1. LuVN2 (space group P63/mmc): HSE06 unit cell volume 83.89 Å³, number of formula units Z 2, volume per atom 10.49 Å³
2. A-Gd₂O₃: PBE unit cell volume 72.34 Å³, number of atoms in the cell 5
3. TiNbRu4Al2 (space group R-3m): PET-OMat-S (machine-learned potential) unit cell volume (hexagonal axes) 348.0 Å³, number of formula units Z 3
4. SiO₂ (space group Cm): r2SCAN unit cell volume (Z = 24) 1353 Å³
5. Lu₃CuSiS₇ (space group P6₃): r2SCANh unit cell volume 464.4 Å³, number of atoms in the cell 24
6. Y₆AlGaN₂ (space group Fm3̄m): r2SCAN unit cell volume 859.0 Å³, number of formula units Z 4, volume per atom 21.48 Å³
7. Si2(CN2)N2 (space group Aea2): r2SCAN unit cell volume 369.3 Å³, number of formula units Z 4
8. CeOF (space group P4/nmm): PBEsol unit cell volume 77.52 Å³, number of atoms in the cell 6, volume per atom 12.92 Å³
9. Ta₇Os₂B₄ (space group Immm): PBE unit cell volume (26 atoms) 348.4 Å³, volume per atom 13.40 Å³
10. TaNb2 (space group Fd-3m): PET-MAD-S 1.6 (machine-learned potential) unit cell volume 441.4 Å³, number of atoms in the cell 24, volume per atom 18.39 Å³
11. Sr₆Mn₂Fe₂O₁₃ (space group Cmmm): r2SCAN+U unit cell volume 599.8 Å³, number of formula units Z 2, volume per atom 13.04 Å³
12. Li₂ZnSiSe₂Te₂ (space group C2): PET-MAD-S 1.6+D3(BJ) (machine-learned potential) unit cell volume 395.9 Å³, number of formula units Z 2
13. L21 Cu₂ZnAl (space group Fm3̄m): PET-OMat-S (machine-learned potential) unit cell volume (Z = 4) 208.0 Å³, volume per atom 13.00 Å³
14. TaP (space group P6̄m2): PET-OMAD-S (machine-learned potential) unit cell volume (Z = 1) 30.91 Å³
15. SrCo₂Ge₂ (space group I4/mmm): RPBE unit cell volume 184.3 Å³, number of formula units Z 2
16. Tl3TeBr (space group C2/m): WC unit cell volume 702.0 Å³, number of atoms in the cell 20
17. Li2SnGeF6 (space group R3m): r2SCAN unit cell volume (hexagonal axes) 405.9 Å³, number of formula units Z 3
18. Ba₂Ag₃HgGa₆ (space group P6̄m2): PBEsol unit cell volume (12 atoms) 255.8 Å³, volume per atom 21.32 Å³
19. ThRu₂B₂ (space group Fddd): r2SCAN unit cell volume 594.4 Å³, number of formula units Z 8
20. Zr4TiIn (space group P4/mmm): LDA unit cell volume (6 atoms) 122.1 Å³
21. ZrPtGa (space group Pnma): r2SCAN unit cell volume 211.1 Å³, number of formula units Z 4, volume per atom 17.59 Å³
22. BaHf(BO₃)₂ (space group R3̄c): r2SCAN unit cell volume (hexagonal axes, 60 atoms) 780.0 Å³
23. Ga₄GeBi₂Se (space group I4̄2m): HSE06 unit cell volume (Z = 2) 447.3 Å³
24. V₁₀Cr (space group C2/m): PBEsol unit cell volume (22 atoms) 280.7 Å³
25. MgAl2O4 (space group Cmcm): r2SCAN+D3(BJ)-ATM unit cell volume 236.8 Å³, number of formula units Z 4
26. Ca2PtPd (space group Fm-3m): r2SCAN unit cell volume (Z = 4) 336.3 Å³
27. LiSrLaSn3O9 (space group P3m1): PBE unit cell volume (Z = 1) 205.7 Å³
28. GaAlP₂ (space group P3m1): PBE unit cell volume 84.48 Å³, number of atoms in the cell 4
29. Cs₃Cd₂I₂Br₅ (space group I4/mmm): PBEsol unit cell volume 892.8 Å³, number of formula units Z 2
30. HfSnO₄ (space group I4₁/amd): r2SCAN unit cell volume 309.8 Å³, number of formula units Z 4, volume per atom 12.91 Å³
31. Ac(OH)S (space group P3m1): r2SCAN unit cell volume (4 atoms) 70.28 Å³, volume per atom 17.57 Å³
32. cubic Rb3Bi (space group Fm-3m): SevenNet-0 (machine-learned potential) unit cell volume 753.0 Å³, number of atoms in the cell 16